## alpha-ThCl$_4$, n-type conduction
r2SCAN with spin–orbit coupling results
remark: The electrons are so heavy that they may hop rather than move in bands, which the calculation assumes
thermopower at 300 K for a doping level of 1e+18 cm⁻³: -825 uV/K
thermopower at 300 K for a doping level of 1e+19 cm⁻³: -627 uV/K
thermopower at 300 K for a doping level of 1e+20 cm⁻³: -428 uV/K
thermopower at 300 K for a doping level of 1e+21 cm⁻³: -229 uV/K

## beta-WP$_2$, n-type conduction
HSE06 with spin–orbit coupling results
thermopower at 300 K for a doping level of 1e+18 cm⁻³: 3 uV/K
thermopower at 300 K for a doping level of 1e+19 cm⁻³: 3 uV/K
thermopower at 300 K for a doping level of 1e+20 cm⁻³: 3 uV/K
thermopower at 300 K for a doping level of 1e+21 cm⁻³: -2 uV/K

## CaZrGe$_2$O$_7$ (C2, #5), n-type conduction
r2SCAN with spin–orbit coupling results
thermopower at 300 K for a doping level of 1e+18 cm⁻³: -408 uV/K
thermopower at 300 K for a doping level of 1e+19 cm⁻³: -218 uV/K
thermopower at 300 K for a doping level of 1e+20 cm⁻³: -71 uV/K
thermopower at 300 K for a doping level of 1e+21 cm⁻³: -30 uV/K

## BiSbF$_8$ (P2$_1$/m, #11), p-type transport
HSE06 with spin–orbit coupling results
thermopower at 300 K for a doping level of 1e+18 cm⁻³: 701 uV/K
thermopower at 300 K for a doping level of 1e+19 cm⁻³: 503 uV/K
thermopower at 300 K for a doping level of 1e+20 cm⁻³: 307 uV/K
thermopower at 300 K for a doping level of 1e+21 cm⁻³: 122 uV/K

## CaYCuTe2Se (Cmcm), holes
r2SCAN with spin–orbit coupling results
remark: The undoped crystal's own electrons and holes change the coefficient by 10 μV/K or more up to 10¹⁹ per cm³ at 900 K, and the second set's often at heavier doping and lower temperature too. Those values hang on the gap, and on giving electrons and holes the same relaxation time. r2SCAN usually makes a gap too narrow. HSE06 gives these bands a gap of 1.01 eV
thermopower at 300 K for a doping level of 1e+18 cm⁻³: 386 uV/K
thermopower at 300 K for a doping level of 1e+19 cm⁻³: 201 uV/K
thermopower at 300 K for a doping level of 1e+20 cm⁻³: 91 uV/K
thermopower at 300 K for a doping level of 1e+21 cm⁻³: 27 uV/K

## Mg2TeS (R3m), holes
HSE06 with spin–orbit coupling results
thermopower at 300 K for a doping level of 1e+18 cm⁻³: 490 uV/K
thermopower at 300 K for a doping level of 1e+19 cm⁻³: 294 uV/K
thermopower at 300 K for a doping level of 1e+20 cm⁻³: 111 uV/K
thermopower at 300 K for a doping level of 1e+21 cm⁻³: 17 uV/K

## Mg$_2$Si (Fm$\bar{3}$m, #225), n-type conduction
HSE06 with spin–orbit coupling results
thermopower at 300 K for a doping level of 1e+18 cm⁻³: -427 uV/K
thermopower at 300 K for a doping level of 1e+19 cm⁻³: -236 uV/K
thermopower at 300 K for a doping level of 1e+20 cm⁻³: -93 uV/K
thermopower at 300 K for a doping level of 1e+21 cm⁻³: -41 uV/K

## TlPO$_3$ (P2$_1$/c, #14), p-type transport
HSE06 with spin–orbit coupling results
thermopower at 300 K for a doping level of 1e+18 cm⁻³: 753 uV/K
thermopower at 300 K for a doping level of 1e+19 cm⁻³: 554 uV/K
thermopower at 300 K for a doping level of 1e+20 cm⁻³: 357 uV/K
thermopower at 300 K for a doping level of 1e+21 cm⁻³: 165 uV/K

## C-type Lu$_2$Si$_2$O$_7$, p-type transport
r2SCAN with spin–orbit coupling results
thermopower at 300 K for a doping level of 1e+18 cm⁻³: 720 uV/K
thermopower at 300 K for a doping level of 1e+19 cm⁻³: 522 uV/K
thermopower at 300 K for a doping level of 1e+20 cm⁻³: 328 uV/K
thermopower at 300 K for a doping level of 1e+21 cm⁻³: 162 uV/K

## ordered ZnTe$_{0.2}$Se$_{0.8}$ (I$\bar{4}$m2, #119), n-type conduction
HSE06 with spin–orbit coupling results
thermopower at 300 K for a doping level of 1e+18 cm⁻³: -238 uV/K
thermopower at 300 K for a doping level of 1e+19 cm⁻³: -84 uV/K
thermopower at 300 K for a doping level of 1e+20 cm⁻³: -24 uV/K

## BaMg(SO$_4$)$_2$ (R$\bar{3}$, #148), n-type conduction
r2SCAN with spin–orbit coupling results
thermopower at 300 K for a doping level of 1e+18 cm⁻³: -404 uV/K
thermopower at 300 K for a doping level of 1e+19 cm⁻³: -213 uV/K
thermopower at 300 K for a doping level of 1e+20 cm⁻³: -68 uV/K
thermopower at 300 K for a doping level of 1e+21 cm⁻³: -50 uV/K

## MgPSeS$_2$ (C2/m, #12), n-type conduction
r2SCAN with spin–orbit coupling results
thermopower at 300 K for a doping level of 1e+18 cm⁻³: -543 uV/K
thermopower at 300 K for a doping level of 1e+19 cm⁻³: -346 uV/K
thermopower at 300 K for a doping level of 1e+20 cm⁻³: -166 uV/K
thermopower at 300 K for a doping level of 1e+21 cm⁻³: -48 uV/K

## Ca$_4$Bi$_6$O$_{13}$ (Amm2, #38), p-type transport
r2SCAN with spin–orbit coupling results
thermopower at 300 K for a doping level of 1e+18 cm⁻³: 562 uV/K
thermopower at 300 K for a doping level of 1e+19 cm⁻³: 366 uV/K
thermopower at 300 K for a doping level of 1e+20 cm⁻³: 190 uV/K
thermopower at 300 K for a doping level of 1e+21 cm⁻³: 80 uV/K

## SrPO$_3$F (P2$_1$/c, #14), p-type transport
r2SCAN with spin–orbit coupling results
remark: The holes are so heavy that they may hop rather than move in bands, which the calculation assumes
thermopower at 300 K for a doping level of 1e+18 cm⁻³: 768 uV/K
thermopower at 300 K for a doping level of 1e+19 cm⁻³: 570 uV/K
thermopower at 300 K for a doping level of 1e+20 cm⁻³: 372 uV/K
thermopower at 300 K for a doping level of 1e+21 cm⁻³: 177 uV/K

## BaCu$_2$SnSeS$_3$ (P1, #1), n-type conduction
HSE06 with spin–orbit coupling results
thermopower at 300 K for a doping level of 1e+18 cm⁻³: -351 uV/K
thermopower at 300 K for a doping level of 1e+19 cm⁻³: -166 uV/K
thermopower at 300 K for a doping level of 1e+20 cm⁻³: -49 uV/K
thermopower at 300 K for a doping level of 1e+21 cm⁻³: -28 uV/K

## Sr$_3$Ga$_2$N$_4$ (Pnna, #52), p-type transport
HSE06 with spin–orbit coupling results
thermopower at 300 K for a doping level of 1e+18 cm⁻³: 747 uV/K
thermopower at 300 K for a doping level of 1e+19 cm⁻³: 549 uV/K
thermopower at 300 K for a doping level of 1e+20 cm⁻³: 351 uV/K
thermopower at 300 K for a doping level of 1e+21 cm⁻³: 157 uV/K

## Zn$_2$SiTe$_4$ (I$\bar{4}$2m, #121), n-type conduction
HSE06 with spin–orbit coupling results
thermopower at 300 K for a doping level of 1e+18 cm⁻³: -419 uV/K
thermopower at 300 K for a doping level of 1e+19 cm⁻³: -228 uV/K
thermopower at 300 K for a doping level of 1e+20 cm⁻³: -80 uV/K
thermopower at 300 K for a doping level of 1e+21 cm⁻³: -39 uV/K

## HgZnSe2 (Cm), holes
r2SCAN with spin–orbit coupling results
remark: The undoped crystal's own electrons and holes change the coefficient by 10 μV/K or more up to 10¹⁸ per cm³ at 600 K and up to 10¹⁹ at 900 K, and the second set's often at heavier doping and lower temperature too. Those values, of which some even have their sign reversed, hang on the gap, and on giving electrons and holes the same relaxation time. r2SCAN usually makes a gap too narrow. HSE06 gives these bands a gap of 0.84 eV
thermopower at 300 K for a doping level of 1e+18 cm⁻³: 418 uV/K
thermopower at 300 K for a doping level of 1e+19 cm⁻³: 236 uV/K
thermopower at 300 K for a doping level of 1e+20 cm⁻³: 114 uV/K
thermopower at 300 K for a doping level of 1e+21 cm⁻³: 46 uV/K

## Ag2GeS3 (Imm2), holes
HSE06 with spin–orbit coupling results
thermopower at 300 K for a doping level of 1e+18 cm⁻³: 562 uV/K
thermopower at 300 K for a doping level of 1e+19 cm⁻³: 365 uV/K
thermopower at 300 K for a doping level of 1e+20 cm⁻³: 177 uV/K
thermopower at 300 K for a doping level of 1e+21 cm⁻³: 33 uV/K

## ordered MoSe$_{0.5}$S$_{1.5}$ (P3m1, #156), p-type transport
r2SCAN with spin–orbit coupling results
remark: The undoped crystal's own electrons and holes change the coefficient by 10 μV/K or more up to 10¹⁹ per cm³ at 900 K, and the second set's often at heavier doping and lower temperature too. Those values hang on the gap, and on giving electrons and holes the same relaxation time. r2SCAN usually makes a gap too narrow. HSE06 gives these bands a gap of 1.16 eV
thermopower at 300 K for a doping level of 1e+18 cm⁻³: 471 uV/K
thermopower at 300 K for a doping level of 1e+19 cm⁻³: 276 uV/K
thermopower at 300 K for a doping level of 1e+20 cm⁻³: 105 uV/K
thermopower at 300 K for a doping level of 1e+21 cm⁻³: 29 uV/K

## YP7 (P21/c), holes
r2SCAN with spin–orbit coupling results
remark: The undoped crystal's own electrons and holes change the coefficient by 10 μV/K or more up to 10¹⁸ per cm³ at 600 K and up to 10¹⁹ at 900 K, and the second set's often at heavier doping and lower temperature too. Those values, of which some even have their sign reversed, hang on the gap, and on giving electrons and holes the same relaxation time. r2SCAN usually makes a gap too narrow. HSE06 gives these bands a gap of 1.14 eV
thermopower at 300 K for a doping level of 1e+18 cm⁻³: 582 uV/K
thermopower at 300 K for a doping level of 1e+19 cm⁻³: 385 uV/K
thermopower at 300 K for a doping level of 1e+20 cm⁻³: 195 uV/K
thermopower at 300 K for a doping level of 1e+21 cm⁻³: 49 uV/K

## LiAlSe₂ (Pna2₁, no. 33), conduction electrons
r2SCAN with spin–orbit coupling results
thermopower at 300 K for a doping level of 1e+18 cm⁻³: -349 uV/K
thermopower at 300 K for a doping level of 1e+19 cm⁻³: -179 uV/K
thermopower at 300 K for a doping level of 1e+20 cm⁻³: -144 uV/K
thermopower at 300 K for a doping level of 1e+21 cm⁻³: -60 uV/K

## MgZn(SO4)2 (P21/c), electrons
HSE06 with spin–orbit coupling results
thermopower at 300 K for a doping level of 1e+18 cm⁻³: -414 uV/K
thermopower at 300 K for a doping level of 1e+19 cm⁻³: -222 uV/K
thermopower at 300 K for a doping level of 1e+20 cm⁻³: -74 uV/K

## HoRh$_3$C (Pm$\bar{3}$m, #221), n-type conduction
HSE06 hybrid DFT results
thermopower at 300 K for a doping level of 1e+18 cm⁻³: -5 uV/K
thermopower at 300 K for a doping level of 1e+19 cm⁻³: -5 uV/K
thermopower at 300 K for a doping level of 1e+20 cm⁻³: -6 uV/K
thermopower at 300 K for a doping level of 1e+21 cm⁻³: -11 uV/K